DFT results

Crystal	Space group	System	Theory	Result
monoclinic hafnium(IV) oxide	-	complex formed by Lu on the Hf site and Al on the Hf site (LuHf–AlHf)	DFT (r2SCAN)	metastable (-/2-) defect level above the top of the valence band 0.58 eV
monoclinic ZrO2	P21/c	Cl on O's site next to Si on Zr's site	hybrid DFT (HSE06)	metastable (2+/+) defect level above the top of the valence band 0.43 eV; metastable (2+/+) defect level below the bottom of the conduction band 4.78 eV; metastable (+/0) defect level above the top of the valence band 4.98 eV; metastable (0/-) defect level above the top of the valence band 4.76 eV; metastable (0/-) defect level below the bottom of the conduction band 0.45 eV
corundum (aluminum(III) oxide)	-	complex formed by Y on the Al site and C on the Al site (YAl–CAl)	DFT (r2SCAN)	metastable (-/2-) defect level above the top of the valence band 5.17 eV